Computed values

Crystal  Space group  Method  Result
Y2Zn2TaN5  C2  r2SCAN+rVV10  volume of the conventional unit cell (Z = 2) 237.0 Å³
La2AuCu  Pm  SG4  unit-cell volume 101.4 Å³; number of formula units Z 1; volume per atom 25.35 Å³
cubic Sr6SnPbO2  Fm-3m  MACE-MPA-0 (machine-learned potential)  conventional cell volume 1109 Å³; number of formula units Z 4
B2 TiRu  Pm-3m  GGA-PBE  unit cell volume 29.24 Å³; number of formula units Z 1
monoclinic C4H8Cl2N8Zn  P2_1/c  PET-OMat-S+D3(BJ) (machine-learned potential)  volume of the conventional unit cell 1081 Å³; number of atoms in the cell 92
tetragonal Ni2ZnGe  P4/mmm  HSE  conventional cell volume (4 atoms) 47.68 Å³; volume per atom 11.92 Å³
hexagonal Ti4AsN2S  P-6m2  BEEF-vdW  unit cell volume 101.2 Å³; number of atoms in the cell 8
trigonal SnMoS3Te  P3m1  r2SCAN+rVV10  unit cell volume (6 atoms) 131.8 Å³